With WC, we obtain for GaSi2 (P-3m1) a cell volume (Z = 1) of 47.98 Å³.
With PET-OMat-S (machine-learned potential), we obtain for C1 Hf1 N1 W1 (P3m1) a unit cell volume of 45.20 Å³, a number of atoms in the cell of 4 and a volume per atom of 11.30 Å³.
With LDA, we obtain for Co1 Ge2 Zr1 (P4/nmm) a unit-cell volume (Z = 2) of 123.1 Å³.
Calculations on Al1 Ba1 Ga1 (P-6m2) with r2SCAN yield a unit cell volume of 89.99 Å³ and a number of formula units Z of 1.